Calculated properties

Ba$_4$Ga$_3$Si$_5$ (space group P3m1) | HSE06 hybrid DFT | unit-cell volume: 314.8 Å³ | number of formula units Z: 1
AuCu$_4$Mg$_4$ (space group I4/mmm) | r2SCAN meta-GGA | unit-cell volume: 276.5 Å³ | number of formula units Z: 2
Ni$_6$Co$_5$Pt (space group Pm) | r2SCAN meta-GGA | unit-cell volume: 133.2 Å³ | number of atoms in the cell: 12
ordoñezite (ZnSb$_2$O$_6$) | vdW-DF-cx | unit-cell volume (Z = 2): 207.0 Å³
Co$_4$Pt$_3$Mn$_2$ (space group C2/m) | GGA-PBEsol | unit-cell volume: 226.0 Å³ | number of atoms in the cell: 18
CuBaGaF$_6$ (space group P312) | PET-MAD-S 1.6 (machine-learned potential) | unit-cell volume: 142.9 Å³ | number of formula units Z: 1
Cs$_2$MnWN$_4$ (space group Cm) | r2SCAN meta-GGA | unit-cell volume: 608.6 Å³ | number of atoms in the cell: 32
GeBiSbSe$_4$ (space group R3m) | rev-vdW-DF2 | unit-cell volume (hexagonal axes, 21 atoms): 558.5 Å³
CuRh2O6 (space group Pnnm) | r2SCAN meta-GGA | unit-cell volume: 182.5 Å³ | number of formula units Z: 2 | volume per atom: 10.14 Å³
rhombohedral FeF$_3$ | GGA-PBE | unit-cell volume (hexagonal axes, Z = 6): 342.7 Å³
AuSn (space group Fddd) | GGA-PBEsol | unit-cell volume: 700.7 Å³ | number of atoms in the cell: 32 | volume per atom: 21.90 Å³
SnSSe (space group P3m1) | DFT-LDA | unit-cell volume: 138.4 Å³ | number of formula units Z: 2 | volume per atom: 23.06 Å³
TiSe (space group Pnma) | GGA-PBE | unit-cell volume (Z = 4): 141.9 Å³
Co$_2$VAl (space group Fm$\bar{3}$m) | r2SCAN meta-GGA | unit-cell volume (16 atoms): 187.2 Å³
ZrTiSn$_2$C$_4$ (space group P3m1) | r2SCAN meta-GGA | unit-cell volume: 123.9 Å³ | number of formula units Z: 1
LuBiS3 (space group C2/m) | r²SCAN+rVV10 | unit-cell volume: 1010 Å³ | number of formula units Z: 8 | volume per atom: 25.24 Å³
TaPO$_5$ (space group C2/m) | PET-OMat-S (machine-learned potential) | unit-cell volume (Z = 4): 376.5 Å³
La$_2$ThIr$_3$Cd$_3$ (space group Amm2) | PET-OMat-S (machine-learned potential) | unit-cell volume (Z = 2): 418.3 Å³ | volume per atom: 23.24 Å³
Ga$_3$AlP$_3$As (space group Cm) | DFT-LDA | unit-cell volume: 325.8 Å³ | number of formula units Z: 2
Heusler Ni$_2$HfAl | OFR2 | unit-cell volume: 218.2 Å³ | number of atoms in the cell: 16
In2GaAlSb4 (space group Cm) | r2SCAN meta-GGA | unit-cell volume: 513.0 Å³ | number of formula units Z: 2
AgSbTeS (space group Pnma) | vdW-DF3-opt2 | unit-cell volume: 445.4 Å³ | number of formula units Z: 4 | volume per atom: 27.84 Å³
NaLuSb$_2$O$_6$ (space group R3) | SevenNet-l3i5 (machine-learned potential) | unit-cell volume (hexagonal axes, Z = 3): 435.4 Å³ | volume per atom: 14.51 Å³
RhPt$_3$ (space group R$\bar{3}$m) | GGA-PBEsol | unit-cell volume (hexagonal axes): 176.0 Å³ | number of formula units Z: 3 | volume per atom: 14.67 Å³